With r²SCAN+U, we obtain for orthorhombic LiMgVF7 [C2221] (remark: the magnetic order is undecided) a maximum on-site magnetic moment of 0.78 μB, a magnetisation μ0M of 0.00 T and a FM stabilisation energy against the most favourable competing order of 0.0 meV per magnetic atom.
Calculations on antifluorite sodium oxide with PBEsol+SOC (remark: doubtful) yield a hole effective mass (harmonic mean over directions) of 1.389 m_0.
When PbSe (Fm-3m) is measured, the bulk modulus is 50 GPa. With GGA-PBEsol, we obtain for B1 lead selenide a bulk modulus K of 54 GPa.
With HSE06 hybrid DFT, we obtain for tetragonal Tl9LaTe6 [I4/m] a theoretical band-gap energy of 0.77 eV.